Formula; Symmetry; Theory; Wire-grid extinction ratio (ER) at λ = 365 nm [dB]; Optical transmission through the wire-grid polarizer (WGP) at 365 nm [%]
monoclinic FeRh15O24; No. 7; Meep, on r2SCAN+U with the gap of HSE06; 41.0; 58
MnSc2O4; Fd-3m; Meep, on r2SCAN+U with the gap of HSE06; 0.0; 96
L10 NiPt; -; Meep, on r2SCAN; 25.8; 69